Compound	Symmetry	Case	Functional	Result
Nb5V5Pd2	Pmmm, No. 47	superlattice with 1/1 periodicity	GGA-PBEsol	E_form -0.02 eV per atom
YCr4Al8	I4/mmm, No. 139	-	r2SCAN meta-GGA	mean combined spin moment of each Cr atom and the polarization it induces 2.97 μB